Calculated properties

* rhombohedral AmCu3Te3 [No. 148]: DFT-r2SCAN formation energy -0.54 eV per atom
* Cs2Pt3NpS6 [Fmmm], 237Np Mössbauer spectrum: r2SCAN+rVV10 isomer shift against NpAl2 (Np) -1 mm/s
* spinel Lu2MgSe4, temp. 300 K: r2SCAN+rVV10 median free path (heat carriers) 140 nm, median speed (heat carriers) 1.9 km/s, median lifetime (heat carriers) 57 ps
* rhombohedral Li3S3SeTa [No. 160]: r2SCAN+rVV10 electrons per atom (filled shells, Ta 5d) 3.8, electrons per atom (filled shells, Se 4p) 4.7, band centre from the valence band top (filled shells, Se 4p) -0.97 eV, electrons per atom (filled shells, S 3p) 4.8, band centre from the valence band top (filled shells, S 3p) -1.53 eV